DFT results

Sc-Pd-Sn compound ScPdSn (P-62m, No. 189) by PET-OMat-S (machine-learned potential) → volume of the conventional unit cell 178.5 Å³, number of atoms in the cell 9
hexagonal TaSi<sub>2</sub> by BLYP → unit cell volume 138.2 Å³, number of formula units Z 3
CsVOCl<sub>4</sub> (C2, No. 5) by WC → cell volume (14 atoms) 394.6 Å³, volume per atom 28.19 Å³
Rh-Co-Pt-Al compound RhCo<sub>2</sub>Pt<sub>2</sub>Al<sub>5</sub> (P4/mmm, No. 123) by DFT-HSE06 (remark: doubtful) → unit cell volume (10 atoms) 132.0 Å³
CuBe<sub>18</sub>BSe<sub>20</sub> (I-42m, No. 121) by DFT-HSE06 → unit-cell volume (Z = 2) 1365 Å³
AlSb (F-43m) by rSCAN → unit cell volume 234.8 Å³, number of formula units Z 4
MgSiS<sub>3</sub> (C2/c, No. 15) by MACE-MPA-0 (machine-learned potential) → volume of the unit cell 811.8 Å³, number of atoms in the cell 40
TiGe3C4 (P3m1) by PET-OMAD-S (machine-learned potential) → volume of the conventional unit cell 97.55 Å³, number of formula units Z 1
Pt2GeSi (Pmma) by PET-MAD-S 1.6 (machine-learned potential) → unit cell volume 123.5 Å³, number of formula units Z 2
K<sub>2</sub>SBr<sub>5</sub>Cl (I4mm, No. 107) by MS0 → unit cell volume 549.6 Å³, number of atoms in the cell 18
Ti-Al-W-Ru compound Ti<sub>2</sub>Al<sub>2</sub>WRu<sub>3</sub> (P4mm, No. 99) by DFT-HSE06 → unit cell volume (Z = 1) 113.9 Å³
indium gallium telluride InGaTe<sub>2</sub> (P-6m2, No. 187) by PBE+D3(BJ) → conventional cell volume 260.0 Å³, number of formula units Z 2